Calculated properties

crystal; space group; theory; result
LaB8; R-3m; GGA-PBE; "unit cell volume (hexagonal axes) 229.2 Å³; number of formula units Z 3"
RhPt intermetallic; #129; PET-MAD-S 1.6 (machine-learned potential); unit cell volume (4 atoms) 58.34 Å³
ordered CdS0.5Se0.5; #5; PET-OMAD-S (machine-learned potential); unit cell volume (32 atoms) 844.1 Å³
Sr2NpS4 (strontium neptunium sulfide); #55; r²SCAN+rVV10; "unit cell volume 370.0 Å³; number of formula units Z 2; volume per atom 26.43 Å³"
Sr2WO5; Pnma; GGA-PBE; "unit cell volume 453.7 Å³; number of atoms in the cell 32"
Mg3Au4Al intermetallic; #123; r²SCAN; unit cell volume (Z = 1) 136.6 Å³
LaCoC2 (lanthanum cobalt carbide); #9; r²SCAN; unit cell volume (16 atoms) 216.0 Å³
Li7Ge2; Cmmm; AM05; "unit cell volume (Z = 4) 543.1 Å³; volume per atom 15.09 Å³"
Sn2NiF6 (tin nickel fluoride); #147; HSE; unit cell volume (Z = 1) 143.9 Å³
KAlTe2 (potassium aluminum telluride); #15; SCAN+rVV10; "unit cell volume 572.6 Å³; number of formula units Z 4; volume per atom 35.79 Å³"
Cr3C; Pnma; GGA-PBEsol; "unit cell volume 150.9 Å³; number of formula units Z 4"
Ag2LiSb; P63/mmc; vdW-DF-cx; unit cell volume (Z = 2) 160.7 Å³
InGaAl4N6; P3m1; PET-OMat-S (machine-learned potential); "unit cell volume 139.9 Å³; number of atoms in the cell 12; volume per atom 11.66 Å³"
Au4Si3Sb; #139; PET-OMat-S (machine-learned potential); "unit cell volume 314.1 Å³; number of atoms in the cell 16"
BaHfAs2O8; #12; GGA-PBEsol; "unit cell volume 378.5 Å³; number of atoms in the cell 24"
LaAuGa6 intermetallic; #123; PET-OMAD-S (machine-learned potential); "unit cell volume 155.0 Å³; number of formula units Z 1"